Simulation summary

When Zr5BN4 in #87 is calculated with DFT-r2SCAN, the bulk modulus is 239 GPa.
We ran DFT-r2SCAN on Li2MgSn in #216 and found that its bulk modulus is 39 GPa.
When Ba2Ag2AsBi in #187 is calculated with DFT-HSE06, the bulk modulus is 41 GPa.
When Cd5Te4Se in #44 is calculated with r2SCAN+rVV10, the bulk modulus is 44 GPa.
We ran DFT-r2SCAN on Zr4C2P in Cmcm and found that its bulk modulus is 176 GPa.
We ran r2SCAN+U on trigonal Mn3B7O13F boracite and found that its bulk modulus is 139 GPa.
When Ni2Ga2Sn in #164 is calculated with DFT-r2SCAN, the bulk modulus is 124 GPa.
When In7AlAs8 in #216 is calculated with r2SCAN+rVV10, the bulk modulus is 62 GPa.